## SrGaSn intermetallic (P6̄m2, No. 187)
r²SCAN results
E_hull: 63 meV/atom
E_coh: 3.20 eV atom⁻¹
DOS(E_F): 0.37 per eV per atom
bare Sommerfeld coefficient: 2.58 mJ/(mol K²)
ρ_calc: 5.33 g/cm³
ΔH_f (incl. SOC): -0.573 eV atom⁻¹

## DyRuAsO (P4/nmm)
PBEsol+DMFT results
Sommerfeld coefficient γ: 2.620 mJ/(mol K²)

## Hf4FeNiAs2 (Pm)
PBEsol+DMFT results
Sommerfeld coefficient γ: 14.904 mJ/(mol K²)

## Mo6SnPt (Pm-3)
PET-OMAD-S (machine-learned potential) results
α_V/3 (300 K): 6.492 ×10⁻⁶ K⁻¹
Grüneisen γ(300 K): 1.949
constant-pressure heat capacity (Cp) at 300 K: 188.96 J/(mol K)
entropy at 298.15 K: 246.48 J/(mol K)

## barium gold zinc germanide BaAuZnGe₂ (I4̄m2, No. 119)
r²SCAN results
E_hull: 25 meV/atom
E_coh: 3.43 eV atom⁻¹
DOS(E_F): 0.29 per eV per atom
bare Sommerfeld coefficient: 3.45 mJ/(mol K²)
ρ_calc: 8.17 g/cm³
ΔH_f (incl. SOC): -0.497 eV atom⁻¹

## strontium calcium arsenide Sr₅CaAs₄ (Immm, No. 71)
r2SCAN+rVV10 results
E_hull: 112 meV/atom
E_coh: 3.67 eV atom⁻¹
DOS(E_F): 0.018 per eV per atom
bare Sommerfeld coefficient: 0.4 mJ/(mol K²)
ρ_calc: 3.70 g/cm³

## Bi2O2(C4O4) (C2/m)
r2SCAN+rVV10 results
C_v(50 K): 54 J/(mol K)
C_v(100 K): 102 J/(mol K)
C_v(200 K): 157 J/(mol K)
C_v(298 K): 192 J/(mol K)
C_v(600 K): 248 J/(mol K)
C_v(1000 K): 276 J/(mol K)

## yttrium iron nickel carbide Y₂FeNiC (P4/mmm, No. 123)
r²SCAN results
E_hull: 107 meV/atom
E_coh: 5.27 eV atom⁻¹
DOS(E_F): 0.54 per eV per atom
bare Sommerfeld coefficient: 6.40 mJ/(mol K²)
ρ_calc: 5.73 g/cm³

## Rb₃Pu₃SbSe₈ (R3̄m, No. 166)
r2SCAN+rVV10 results
E_hull: 15 meV/atom
E_coh: 4.04 eV atom⁻¹
DOS(E_F): 0.66 per eV per atom
bare Sommerfeld coefficient: 23.6 mJ/(mol K²)
ρ_calc: 5.87 g/cm³
ΔH_f (incl. SOC): -1.498 eV atom⁻¹

## Dy8Rh5C12 (C2/m)
r²SCAN results
E_hull: 0.0 meV/atom
DOS(E_F): 0.20 per eV per atom
bare Sommerfeld coefficient: 12.0 mJ/(mol K²)
ρ_calc: 8.98 g/cm³

## Y₃MgAl₂ intermetallic (P4/mmm, No. 123)
r²SCAN results
E_hull: 28 meV/atom
E_coh: 3.89 eV atom⁻¹
DOS(E_F): 0.50 per eV per atom
bare Sommerfeld coefficient: 7.08 mJ/(mol K²)
ρ_calc: 3.87 g/cm³

## MoMnFeAl intermetallic (P4mm, No. 99)
PBEsol+DMFT results
Sommerfeld coefficient γ: 5.672 mJ/(mol K²)

## PdAuBi₄ intermetallic (P2₁/c, No. 14)
r2SCAN+rVV10 results
E_hull: 18 meV/atom
E_coh: 3.18 eV atom⁻¹
DOS(E_F): 0.52 per eV per atom
bare Sommerfeld coefficient: 7.32 mJ/(mol K²)
ρ_calc: 11.86 g/cm³
ΔH_f (incl. SOC): -0.078 eV atom⁻¹

## Mg5Bi (Pmmn)
r²SCAN results
E_hull: 86 meV/atom
E_coh: 1.86 eV atom⁻¹
DOS(E_F): 0.41 per eV per atom
bare Sommerfeld coefficient: 5.76 mJ/(mol K²)
ρ_calc: 3.85 g/cm³
ΔH_f (incl. SOC): -0.033 eV atom⁻¹

## Ni₁₂In₂AlGa intermetallic (I4/mmm, No. 139), -2.4% (001) biaxial strain
PBEsol+DMFT results
Sommerfeld coefficient γ: 89.06 mJ/(mol K²)

## Sc₈OSe₄S₃ (R3̄m, No. 166)
r²SCAN results
E_hull: 121 meV/atom
E_coh: 5.40 eV atom⁻¹
DOS(E_F): 0.37 per eV per atom
bare Sommerfeld coefficient: 13.9 mJ/(mol K²)
ρ_calc: 4.50 g/cm³

## YCrGa₅ intermetallic (P4/mmm, No. 123)
r²SCAN results
E_hull: 54 meV/atom
E_coh: 3.45 eV atom⁻¹
DOS(E_F): 0.35 per eV per atom
bare Sommerfeld coefficient: 5.74 mJ/(mol K²)
ρ_calc: 6.33 g/cm³

## Sc6PtP2S3 (C2/m)
r²SCAN results
E_hull: 70 meV/atom
E_coh: 5.61 eV atom⁻¹
DOS(E_F): 0.48 per eV per atom
bare Sommerfeld coefficient: 13.4 mJ/(mol K²)
ρ_calc: 4.64 g/cm³
ΔH_f (incl. SOC): -1.815 eV atom⁻¹

## CsCl-type CoSi (Pm-3m)
PBEsol+DMFT results
Sommerfeld coefficient γ: 6.614 mJ/(mol K²)
experimental value: CoSi (P213): Sommerfeld coefficient 1.3 mJ/(mol K²)

## TiWN2 (Pmm2)
PBEsol+DMFT results
Sommerfeld coefficient γ: 0.252 mJ/(mol K²)

## Zr3FeN (Cmcm)
r2SCAN, harmonic results
vib. entropy (298 K, r2SCAN): 137.5 J/(mol K)
highest Γ-point phonon frequency without LO-TO splitting (r2SCAN): 494 1/cm
r2SCAN most negative phonon frequency (0 if no imaginary modes): 0 1/cm
r2SCAN frequency of the lowest optical mode at Γ (negative values denote imaginary frequencies): 114 1/cm
average phonon frequency (r2SCAN): 225 1/cm
zero-point energy (ZPE) calculated with r2SCAN: 41.9 meV/atom

## Zr3Co3Zn2Hg (Amm2), -4.5% biaxial strain in the (001) plane
PBEsol+DMFT results
Sommerfeld coefficient γ: 21.141 mJ/(mol K²)

## GaGePo (R3̄m, No. 166)
r2SCAN+rVV10 results
E_hull: 14 meV/atom
E_coh: 3.33 eV atom⁻¹
DOS(E_F): 0.002 per eV per atom
bare Sommerfeld coefficient: 0.018 mJ/(mol K²)
ρ_calc: 6.68 g/cm³
ΔH_f (incl. SOC): -0.096 eV atom⁻¹

## CoNiP (P4/nmm), +3% biaxial strain in the (100) plane
PBEsol+DMFT results
Sommerfeld coefficient γ: 1.551 mJ/(mol K²)